First-principles data

We ran DFT (PBEsol) on Al4AsN3 in P3m1 and found that its cell volume is 106.0 Å³ and its number of formula units Z is 1.
When FeGeO3 in P1 is calculated with r²SCAN+U, the unit cell volume (10 atoms) is 101.5 Å³.
We ran DFT (PBEsol) on Ti4Si3Pd in P4/mmm and found that its unit cell volume (8 atoms) is 113.9 Å³.
We ran rVV10 on Hf3V2S10 in C2/m and found that its unit-cell volume (Z = 2) is 628.1 Å³.
We ran r²SCAN+SOC on B2 ScRu and found that its volume of the unit cell is 32.83 Å³ and its number of atoms in the cell is 2.
We ran BLYP on YVO4 in I41/amd and found that its cell volume (Z = 4) is 335.0 Å³.
When AgHg2AlTe4 in I-42m is calculated with DFT (PBEsol), the volume of the unit cell is 513.6 Å³, the number of atoms in the cell is 16 and the volume per atom is 32.10 Å³.
We ran optPBE-vdW on CaMg3La2 in P4/mmm and found that its unit-cell volume (6 atoms) is 187.4 Å³.
When ScAuZnIn in F-43m is calculated with r²SCAN+rVV10, the cell volume is 293.6 Å³ and the number of atoms in the cell is 16.
When LaBiTe3 in R-3m is calculated with r²SCAN+rVV10, the cell volume (hexagonal axes, Z = 6) is 1119 Å³.
We ran DFT (PBEsol) on InAl2As2P in P3m1 and found that its volume of the unit cell is 141.9 Å³ and its number of formula units Z is 1.
We ran DFT (r2SCAN) on YWN3 in Pmc21 and found that its cell volume V (Z = 2) is 129.5 Å³ and its volume per atom is 12.95 Å³.
We ran DFT (r2SCAN) on KCaN in P4/nmm and found that its conventional cell volume (Z = 2) is 125.0 Å³.
We ran PET-MAD-S 1.6 (machine-learned potential) on Nb3VC2N2 in P-6m2 and found that its unit-cell volume is 98.30 Å³ and its number of atoms in the cell is 8.
We ran SevenNet-l3i5 (machine-learned potential) on HfSO5 in Pnma and found that its unit cell volume is 449.4 Å³ and its number of atoms in the cell is 28.
We ran SG4 on MgIn2O4 in Cmcm and found that its volume of the conventional unit cell (28 atoms) is 326.5 Å³.